Simulation summary

Crystal & Space group & Theory & Remark & Result \\
\hline
Be(CN)$_2$ & P-43m & r²SCAN & - & magnetic moment 0.00 μB/formula unit \\
CsAgZrSe$_3$ & Cmcm & r²SCAN & - & total magnetic moment 0.00 μB/formula unit \\
Tc9Al10Ge8 & I4mm & r²SCAN & - & magnetic moment per formula unit 0.00 μB \\
Ba2PbWO6 & R-3 & HSE & - & total spin moment per formula unit 0.00 μB \\
Ti$_2$V$_3$CN$_4$ & P-6m2 & HSE & another spin order may be lower & total magnetic moment 1.26 μB per formula unit \\
Cs$_5$Na$_3$Se$_4$ & R3 & GGA-PBE & - & net moment 0.00 μB/formula unit \\
NiMnS$_2$ & Pmma & r²SCAN & - & net moment 0.00 μB per formula unit \\
CaTi$_{63}$ & Fmm2 & GGA-PBEsol & - & total spin moment 0.00 μB per formula unit \\
YCo$_2$Zn & R3m & vdW-DF2 & another spin order may be lower & net magnetic moment per formula unit 2.15 μB \\
CuZnSn$_2$O$_6$ & R3 & r²SCAN & another spin order may be lower & magnetic moment per formula unit 1.0 μB \\
NbN & I4$_1$md & r²SCAN & - & net magnetic moment per formula unit 0.00 μB \\
Li$_2$SiN$_2$ & Ibam & r²SCAN & - & magnetic moment 0.00 μB per formula unit \\